DFT results

Within DFT (r2SCAN), InHf2S in P-6m2 is found to have a net magnetic moment per formula unit of 0.00 μB.
Within r2SCAN+rVV10, CoAgF4 in Cmmm (remark: not the ground state) is found to have a net magnetic moment per formula unit of 4.00 μB.
RhY6O12 in R-3 was studied in DFT (r2SCAN), where its net magnetic moment per formula unit equals 0.00 μB.
CrLiNaO4 in Imma was studied in DFT (r2SCAN), where its net magnetic moment per formula unit equals 0.00 μB.
Within DFT (r2SCAN), Ti3CrSn8 in C2 is found to have a net magnetic moment per formula unit of 0.00 μB.
Within PBEsol+U, CuCsF3 in P4/mbm (remark: other calculations of this phase find no net moment) is found to have a net magnetic moment per formula unit of 1.0 μB.
Within DFT (PBE), Ni2Co2LaB4 in P42 is found to have a net magnetic moment per formula unit of 0.00 μB.
L12 Ni3V was studied in BEEF-vdW (remark: other calculations of this phase find no net moment), where its net magnetic moment per formula unit equals 1.10 μB.
TbAu2In in Fm-3m was studied in DFT (PBE) (remark: other calculations of this phase find no net moment), where its net magnetic moment per formula unit equals 5.88 μB.
Within r2SCAN-L, GaNi2Mn in P4/mmm is found to have a net magnetic moment per formula unit of 4.55 μB.
orthorhombic dicobalt silicide was studied in optB88-vdW, where its net magnetic moment per formula unit equals 0.54 μB.
Within BEEF-vdW, BiGd2O4Cl in P4mm is found to have a net magnetic moment per formula unit of 0.00 μB.